Computed values

Task: estimate the HSE06+SOC result for the AlSb/AlGaSb (Al fraction 0.625) heterojunction on Al0.625Ga0.375Sb(001).
Answer: barrier height for electrons going from the first layer to the second layer -0.032 eV, barrier height for holes going from the first layer to the second layer -0.169 eV, theoretical energy gap of the first layer 1.511 eV and theoretical energy gap of the second layer 1.310 eV

Task: estimate the r2SCAN+rVV10 result for Na2CdTeS (P3m1, No. 156).
Answer: root mean square atomic displacement (S, ∥ c, 298 K) 0.126 angstrom and u_rms,⊥c(S, 298 K) 0.122 angstrom

Task: estimate the DFT-r2SCAN result for ordered Au7Sn0.5Ge0.5 (Amm2, No. 38).
Answer: N(E_F) with SOC 0.28 per eV per atom

Q: What does DFT-HSE06 give for Mg on Zr's site in amorphous ZrO2 (mean over sites) (remark: this method missed its lab check; a learned potential made the glass)?
A: The vertical trap level above the valence band edge for q = -1 → -2 is 2.76 eV and the vertical trap depth below the conduction band edge for q = -1 → -2 is 2.45 eV.

Q: What does HSE06+SOC give for n-type carriers in ordered ZnSe0.8S0.2 (R3m, No. 160)?
A: The maximum S²σ/τ at 300 K is 1.6 ×10¹⁰ W/(m K² s), the maximum S²σ/τ at 600 K is 4.3 ×10¹⁰ W/(m K² s) and the maximum S²σ/τ at 900 K is 7.5 ×10¹⁰ W/(m K² s).

Task: estimate the DFT-r2SCAN result for BaPtSe6 (P-1, No. 2).
Answer: theoretical bandgap 0.94 eV

Q: What does DFT-r2SCAN give for the a-GaLaO3/1L WSe2 interface (remark: a learned potential made the glass; this method failed its lab check)?
A: The volumetric mass density of the gate dielectric is 5.607 g/cm^3 and the ε_inf (insulator) is 3.736.

Q: What does r2SCAN+rVV10 give for C8H10FN3O5 (P21)?
A: The modulus of elasticity in shear is 8.5 GPa, the elastic modulus (E) is 22.1 GPa, the Poisson's ratio is 0.30, the D_calc is 1.74 g/cm^3, the inverse volume compressibility is 16.3 GPa and the A^U is 2.6.

Q: What does DFT-r2SCAN give for Ti4Be2C5(01-14) (P-3m1, No. 164)?
A: The electron work function is 4.50 eV.

Q: What does DFT-r2SCAN give for BaSi6N8 (Imm2, No. 44) (remark: signs depend on the cell's orientation)?
A: The linear electro-optic coefficient r33 is 0.81 pm/V, the linear electro-optic coefficient r23 is -0.34 pm/V, the linear electro-optic coefficient r42 is -0.24 pm/V, the linear electro-optic coefficient r51 is 0.17 pm/V and the linear electro-optic coefficient r13 is -0.12 pm/V.

Q: What does DFT-r2SCAN give for HfFe4Cu (F-43m)?
A: The V_zz at the Hf nucleus is 0.00 ×10²¹ V/m², the V_zz at the Fe nucleus is -6.99 ×10²¹ V/m², the EFG asymmetry parameter η at the Fe site is 0.00 and the V_zz at the Cu nucleus is 0.00 ×10²¹ V/m².

Task: estimate the DFT-r2SCAN result for NaLuP2S6 (P-1, No. 2).
Answer: maximum phonon frequency 639 cm^-1, highest zone-center longitudinal optical phonon frequency 638 cm^-1, average phonon wavenumber 250 cm^-1, Debye temperature from the mean lattice vibrational frequency 480 K, width of the largest phonon bandgap 80 cm^-1 and zero-point energy 46.6 meV atom⁻¹

Q: What does DFT-r2SCAN give for Zn13In (Fm-3c, No. 226)?
A: The imaginary part of the interband dielectric function at 3 eV is 15 and the imaginary part of the interband dielectric function at 5 eV is 2.2.

Task: estimate the DFT-r2SCAN result for SrNiRhSb2 (P4/nmm, No. 129).
Answer: bare intraband plasma frequency ħω_p 4.43 eV, minimum unscreened plasma energy over polarizations 3.17 eV, lowest bulk plasmon energy 14.57 eV, −ε_1/ε_2 at 633 nm 0.44, solar absorptivity of the opaque material 43 % and luminous transmittance T_lum for a 10 nm thin film 49 %

Q: What does r2SCAN+U+rVV10 give for TlSrMnCl6 (P-3, No. 147)?
A: The m_h* (ab plane) is 4.0 m_e and the hole effective mass along [001] is 7.0 m_e.

Q: What does DFT-r2SCAN give for BaMo2O7 (P21/c, No. 14)?
A: The E_form is -2.44 eV/atom.

Q: What does r2SCAN shifted to the HSE06 gap give for Rb2SrP2O7 (C2/c, No. 15)?
A: The n (λ = 589 nm, E nearly ⊥ ab) is 1.57, the refractive index at 589 nm in a direction 7° from the a axis is 1.59 and the refractive index n_b at 589 nm is 1.60.

Task: estimate the r2SCAN with HSE06 band edges result for Cr_Zr in SrZrF6 (Cmme, No. 67) (optimal growth conditions for forming the defect).
Answer: energy of formation for net charge +2 with the electron chemical potential at the VBM -1.71 eV, energy of formation for net charge +1 with the electron chemical potential at the VBM -0.68 eV, energy of formation for net charge 0 with the electron chemical potential at the VBM 1.36 eV, energy of formation for net charge -1 with the electron chemical potential at the VBM 5.17 eV and energy of formation for net charge -2 with the electron chemical potential at the VBM 11.91 eV

Q: What does DFT-r2SCAN give for Y3ZrAl8 (R3m, No. 160)?
A: The R at λ = 450 nm is 56 %, the R at λ = 550 nm is 62 %, the R at λ = 633 nm is 61 % and the R at λ = 650 nm is 59 %.

Task: estimate the r2SCAN+rVV10 result for RbGdSe4 (P4/nbm).
Answer: m_h* (ab plane) 0.35 m_e

Task: estimate the DFT-r2SCAN result for La4AgCu6S10 (P-1, No. 2).
Answer: elastic constant C45 -5.4 GPa, elastic constant C46 -4.9 GPa and elastic constant C56 2.4 GPa

Task: estimate the r2SCAN+U result for LiAgUCl6 (P-31c, No. 163).
Answer: n(Ag 4d) per atom summed over filled states 9.9, centre of gravity of the occupied Ag 4d states with respect to the top of the valence band -1.81 eV, n(U 6d) per atom summed over filled states 2.1, n(U 5f) per atom summed over filled states 2.8, centre of gravity of the occupied U 5f states with respect to the top of the valence band -0.90 eV and n(Cl 3p) per atom summed over filled states 5.4

Task: estimate the r2SCAN+rVV10 result for GaPTeSe3 (P1, No. 1).
Answer: E_form -0.27 eV/atom

Q: What does HSE06+SOC give for kravtsovite (PdAg2S)?
A: The c-axis electrical conductivity per relaxation time σ/τ of the undoped material at 300 K is 180 ×10¹⁸ per Ω m s, the c-axis electrical conductivity per relaxation time σ/τ of the undoped material at 600 K is 180 ×10¹⁸ per Ω m s and the c-axis electrical conductivity per relaxation time σ/τ of the undoped material at 900 K is 180 ×10¹⁸ per Ω m s.

Q: What does DFT-r2SCAN give for Pt3In8Ga (Pm-3m, No. 221)?
A: The closest Pt–In contact distance is 2.78 angstrom and the closest In–Ga contact distance is 2.84 angstrom.

Task: estimate the PBEsol+DMFT result for ZrNiAuAl (P-3m1, No. 164).
Answer: theoretical bandgap 0.00 eV

Task: estimate the DFT-r2SCAN result for Cs2CdTiO4 (I-4).
Answer: cell volume per atom 20.3 Å³/atom

Task: estimate the DFT-r2SCAN result for Ti12PdIn3 (P4/mmm, No. 123).
Answer: E_form -0.19 eV/atom

Q: What does r2SCAN+U give for NiF3 (R-3, No. 148) (at a temperature of 300 K)?
A: The median mean free path (MFP) of heat-conducting phonons is 39 nm, the thermal-conductivity-weighted median phonon group velocity is 3.6 km/s and the median relaxation time τ of the heat carriers is 11 ps.

Q: What does DFT-r2SCAN give for RuIrAg3Al5 (Cm, No. 8) (using the RuIrCu3Al5 cell parameters)?
A: The near-Fermi-level density of states (DOS, window half-width ≈ 0.2 eV) is 0.271 states/eV per atom.

Q: What does DFT-r2SCAN give for La6AgIn2 (P-62m)?
A: The net magnetic moment μ is 0.09 μB per atom.

Task: estimate the r2SCAN+rVV10 result for a film of AlAs(110) on Cu2CdGeSe4(001), fit 2.
Answer: W_sep 0.411 J/m^2, closest atomic contact across the interface 2.36 angstrom and dipole potential step across the interface -0.160 eV